Simulation summary

Formula  Symmetry  Method  Result
Sc₄Co₃Al₁₆  #123  r2SCAN  unit cell volume (23 atoms) 371.7 Å³
HfTa₂Cr₈Al  #156  r2SCAN  unit cell volume (Z = 1) 163.6 Å³; volume per atom 13.63 Å³
gallium(II) sulfide  #166  HSE06+D3  cell volume V (hexagonal axes) 264.8 Å³; number of atoms in the cell 12; volume per atom 22.07 Å³
Zr₂Cd  #139  PET-OMat-S (machine-learned potential)  unit-cell volume 135.0 Å³; number of atoms in the cell 6
YCu₆Zn₆  #71  r2SCAN  volume of the conventional unit cell 361.1 Å³; number of atoms in the cell 26
Tl₂CdGeSe₄  #121  r2SCAN+rVV10  volume of the unit cell 430.9 Å³; number of atoms in the cell 16; volume per atom 26.93 Å³
Ru₂NiAl₄  #166  optB86b-vdW  volume of the unit cell (hexagonal axes) 300.4 Å³; number of formula units Z 3
LaLuF6  P2/m  optB88-vdW  unit cell volume 124.8 Å³; number of formula units Z 1; volume per atom 15.59 Å³
H2SiCO  P-62m  r2SCAN+rVV10  volume of the unit cell (15 atoms) 150.2 Å³
B2 FeCo  #221  r2SCAN  cell volume (Z = 1) 22.87 Å³
K₂HfHF₅  #38  PBEsol  unit cell volume 238.2 Å³; number of formula units Z 2
Zn2In(BO3)I2  R3  r2SCAN  unit cell volume (hexagonal axes) 684.7 Å³; number of atoms in the cell 27
Ga₆PN₅  #157  PBEsol  volume of the conventional unit cell (12 atoms) 151.0 Å³; volume per atom 12.58 Å³
Ga2B4As3Sb3  P3m1  PET-OMat-S (machine-learned potential)  unit cell volume 231.8 Å³; number of atoms in the cell 12
AlGaP₂  #115  GFN1-xTB (tight binding)  unit-cell volume 87.79 Å³; number of formula units Z 1
YGaTeO₆  #7  r2SCAN  cell volume (18 atoms) 215.3 Å³